DFT results

formula & symmetry & functional & result \\
\hline
Ni1 P3 & Im$\bar{3}$, #204 & PBE & cell volume 487.0 Å³; number of atoms in the cell 32 \\
Al2 In2 N3 P1 & Pmm2, #25 & r2SCAN & unit cell volume 119.2 Å³; number of formula units Z 1 \\
Cr1 In1 Pt2 & P4/mmm, #123 & MACE-MPA-0 (machine-learned potential) & cell volume V 65.78 Å³; number of formula units Z 1 \\
Mo1 N7 Nb6 & R$\bar{3}$m, #166 & LAK & unit-cell volume (hexagonal axes) 472.1 Å³; number of atoms in the cell 42 \\
Cu4 Ga1 La2 Sn1 Zn2 & C222, #21 & PBEsol & unit cell volume (20 atoms) 369.6 Å³; volume per atom 18.48 Å³ \\
Au8 Mg1 Pd6 & R$\bar{3}$, #148 & r2SCAN & unit cell volume (hexagonal axes, 45 atoms) 752.4 Å³; volume per atom 16.72 Å³ \\
B3 Mn1 Mo3 & Cmcm, #63 & r2SCAN & volume of the unit cell 292.9 Å³; number of formula units Z 4 \\
ordered InP$_{0.5}$As$_{0.5}$ & P$\bar{4}$m2, #115 & PBEsol+D3(BJ) & cell volume (4 atoms) 103.6 Å³ \\
NaPb2O6I & Fm-3m & PBE & volume of the conventional unit cell 569.3 Å³; number of formula units Z 4 \\
As3 Cd4 K1 & R$\bar{3}$m, #166 & r2SCAN & unit-cell volume (hexagonal axes, Z = 3) 633.8 Å³ \\
Cs2 H2 S1 & C2/c, #15 & r2SCAN & unit cell volume 546.1 Å³; number of formula units Z 4; volume per atom 27.31 Å³ \\
Hf1 Ni4 & I4/m, #87 & r2SCAN+rVV10 & volume of the unit cell (Z = 2) 121.4 Å³ \\
Zr4AlPb & P-6m2 & PBEsol & unit cell volume (6 atoms) 126.5 Å³ \\
B1 Sb1 & P6$_3$mc, #186 & AM05 & unit cell volume 72.68 Å³; number of formula units Z 2; volume per atom 18.17 Å³ \\
Sc2AsI2 & P-3m1 & r2SCAN+rVV10 & cell volume 138.4 Å³; number of formula units Z 1 \\
ordered MoTe$_{0.5}$Se$_{1.5}$ & Cmce, #64 & r2SCAN+D4 & cell volume (48 atoms) 1062 Å³ \\
Cl5 Cs1 Sn2 & I4/mcm, #140 & r2SCAN & cell volume V (Z = 4) 1015 Å³ \\
In7NAs6 & R3m & PET-OMat-S (machine-learned potential) & cell volume V (hexagonal axes, Z = 3) 1161 Å³ \\
Hg2 O1 & Cmcm, #63 & r2SCAN+rVV10 & unit cell volume 230.0 Å³; number of atoms in the cell 12 \\
Ga1 Ta5 Te1 W17 & I4mm, #107 & r2SCAN & volume of the conventional unit cell (48 atoms) 812.2 Å³; volume per atom 16.92 Å³ \\
GaAlB2As4 & Amm2 & vdW-DF2 & unit cell volume 316.9 Å³; number of formula units Z 2 \\
CoNi2Pt8 & C2/m & r2SCAN & volume of the conventional unit cell 314.4 Å³; number of atoms in the cell 22 \\
Al8 Cu3 Ni1 Ru4 & Amm2, #38 & PET-OMat-S (machine-learned potential) & unit cell volume (32 atoms) 425.7 Å³ \\
Sr8Cd2In2SnSi3 & Fmm2 & PBEsol & unit-cell volume 2028 Å³; number of formula units Z 4; volume per atom 31.68 Å³ \\